Crystal & Space group & Theory & Remark & Result \\
\hline
Li4Rh2ZnPb & R3m & GGA-PBEsol & - & cell volume (hexagonal axes, Z = 3) 345.3 Å³ \\
Mg2ScBiO6 & R3 & MACE-MPA-0 (machine-learned potential) & - & unit cell volume (hexagonal axes, 30 atoms) 361.1 Å³ \\
B6P2AsSb3 & P3m1 & HSE & - & unit cell volume 180.4 Å³; number of formula units Z 1 \\
W4MoN5 & P-6m2 & DFT-LDA & - & volume of the unit cell (10 atoms) 99.17 Å³; volume per atom 9.917 Å³ \\
Al2PtPd & P4/mmm & r²SCAN & - & volume of the conventional unit cell 57.23 Å³; number of atoms in the cell 4 \\
Ta4NbC5 & I4/m & SevenNet-l3i5 (machine-learned potential) & - & unit cell volume 225.8 Å³; number of formula units Z 2 \\
Ru3GaGe2 & P212121 & r²SCAN & - & conventional cell volume (Z = 4) 339.1 Å³; volume per atom 14.13 Å³ \\
fcc cobalt metal & - & SevenNet-l3i5 (machine-learned potential) & - & unit-cell volume (4 atoms) 43.76 Å³ \\
Hf6NiAlSb & P-62c & r²SCAN & - & unit cell volume 359.3 Å³; number of atoms in the cell 18 \\
ScAuSi & P-6m2 & r²SCAN & - & volume of the conventional unit cell (Z = 2) 106.0 Å³; volume per atom 17.66 Å³ \\
monoclinic gallium sesquiselenide & - & PBE+D3 & - & volume of the conventional unit cell (20 atoms) 491.2 Å³ \\
BaCoZnAs2 & I-4m2 & r²SCAN & - & unit cell volume (Z = 2) 222.2 Å³ \\
RuRhGa2 & P4/mmm & PET-OMat-S (machine-learned potential) & - & volume of the conventional unit cell 55.62 Å³; number of formula units Z 1; volume per atom 13.91 Å³ \\
SiSSe & Ima2 & r2SCAN+D3(BJ) & - & conventional cell volume 316.0 Å³; number of formula units Z 4; volume per atom 26.34 Å³ \\
Ti4CuAgAl6 & C2/m & EAM (force field) & doubtful: it relaxed to a cell whose proportions differ from the given one's by over 8% & unit-cell volume 405.6 Å³; number of atoms in the cell 24 \\
CsAlTe2 & Ama2 & r²SCAN & - & unit-cell volume 741.7 Å³; number of atoms in the cell 16; volume per atom 46.36 Å³ \\